Computed values

Within BEEF-vdW, substitutional Co on the Ni site (Co_Ni) (site 5 of 5) in tetragonal PtNi12Sb3 (space group P4/mmm) (dopant: Co, 4.17%) is found to have a mean density of states in a window of roughly ±0.4 eV centred on E_F of 1.144 states/eV per atom, a spin polarization ratio near the Fermi energy of -12.27 %, a net magnetic moment of the simulation cell (spin only) of 2.62 μB and a max. atomic spin moment m_s of 0.323 μB.